DFT results

SevenNet-0 (machine-learned potential) gives CsLi$_{2}$BiBr$_{6}$ (space group R-3, No. 148) (+0.5% biaxial strain in the (10-10) plane) a total energy per atom referenced to zero strain of 0.099 meV per atom and an average in-plane normal stress (+ tensile, − compressive) of 0.080 GPa.
r2SCAN+rVV10 predicts that a molybdenum dioxide (100) (P2$_{1}$/c)/gold(111) (Fm-3m) stack has a work of interfacial separation of 1.09 J m-2, a closest atomic contact across the interface of 2.31 Å and a contact potential difference Φ(MoO$_{2}$) − Φ(Au) of -0.878 eV.
r²SCAN gives Pd$_{2}$Zn$_{6}$Al (space group C2/m, No. 12) a G-modulus of 35.3 GPa, an E-modulus of 95.3 GPa, a Poisson's ratio (μ) of 0.35, a mass per unit volume of 8.03 g/cm^3, a bulk modulus (K) of 106 GPa and a universal anisotropy factor A$_{U}$ of 2.2.
r²SCAN predicts that Sr$_{2}$Rh$_{6}$P$_{5}$ (space group I4/mmm, No. 139) has a V$_{zz}$ at the Sr nucleus of -2.86 ×10²¹ V/m², a quadrupole asymmetry parameter for strontium of 0.00, an abs(C$_{Q}$) for Sr of 21.1 MHz and a frequency of the uppermost Sr NQR line of 3.51 MHz.
r2SCAN+SOC predicts that conduction-band electrons in LuNbO$_{4}$ (space group P2/c, No. 13) has a maximum S²σ/τ at 300 K of 11 ×10¹⁰ W/(m K² s), a maximum S²σ/τ at 600 K of 20 ×10¹⁰ W/(m K² s) and a maximum S²σ/τ at 900 K of 24 ×10¹⁰ W/(m K² s).
r2SCAN with HSE06 band edges gives F incorporated on the O sublattice (FO) in Sr$_{2}$Sb$_{2}$O$_{2}$Se$_{3}$ (space group C2/m, No. 12) (in the growth that favours it most) (remark: By its imaginary polar vibration the perfect crystal would distort at 0 K, and these numbers are for the undistorted form) a formation energy at the VBM for charge state 0 of 1.28 eV and a formation energy at the VBM for charge state -1 of 2.05 eV.
r²SCAN predicts that ordered Ba$_{0.2}$Sr$_{0.8}$Mg (space group P4/mmm, No. 123) has a N_5d(E$_{F}$) of Ba in states/(eV·Ba atom) of 1.09 and a N_4d(E$_{F}$) of Sr in states/(eV·Sr atom) of 1.01.
GGA-PBEsol predicts that LaAgPt2Tl2 (space group Cccm) has a softest optical mode frequency at q = 0 (negative if unstable) of -61.14 cm^-1.